Simulation summary

r2SCAN+rVV10 gives Al2Si8C9O in No. 156 a unit-cell volume (Z = 2) of 414.8 Å³ and a volume per atom of 10.37 Å³.
r2SCAN+rVV10 predicts that ZnPt11Sn12Te12 in No. 1 has a unit-cell volume (36 atoms) of 838.1 Å³.
DFT-LDA predicts that Ru2RhNi in P2/m has a unit-cell volume (Z = 1) of 50.25 Å³.
DFT (r2SCAN) gives NiCu10Al3 in P3m1 a unit-cell volume of 169.7 Å³ and a number of atoms in the cell of 14.